Computed values

## Sm2O2Te [I4/mmm, tetragonal]
DFT (r2SCAN) results
remark: 4f moments left out
magnetic moment: 0.00 μB per formula unit

## RbNa2Bi [Pmmn]
r²SCAN+rVV10 results
net magnetic moment: 0.00 μB/formula unit

## alpha-Sr2VO4 [I4/mmm, tetragonal]
hybrid DFT (HSE06) results
remark: other calculations of this phase find no net moment
total magnetic moment: 1.00 μB per formula unit

## SrN2 [I4/mmm, tetragonal]
r²SCAN+rVV10 results
total magnetic moment: 0.00 μB per formula unit

## NiHg7OF [C2/m]
DFT (r2SCAN) results
magnetic moment per formula unit: 0.00 μB

## BaZn2In2N4 [C2/m, monoclinic]
DFT (r2SCAN) results
net moment: 0.00 μB per formula unit

## ErIrSi3 [I4mm, tetragonal]
DFT (r2SCAN) results
remark: other calculations of this phase find no net moment
net moment: 2.60 μB per formula unit

## Rb3PdF5 [P4/mbm, tetragonal]
DFT (r2SCAN) results
magnetic moment: 0.00 μB per formula unit

## hexagonal LuMnO3 [P63cm, hexagonal]
rev-vdW-DF2 results
remark: in its own antiferromagnetic order
total magnetic moment: 0.00 μB per formula unit

## Sr3Au2Zn3 [Cmcm, orthorhombic]
r²SCAN+rVV10 results
total magnetic moment: 0.00 μB per formula unit

## PbAs2Te4 [P21/m]
r²SCAN+rVV10 results
magnetic moment: 0.00 μB/formula unit

## Ca2(CO3)I2 [P321]
DFT (r2SCAN) results
total spin moment: 0.00 μB per formula unit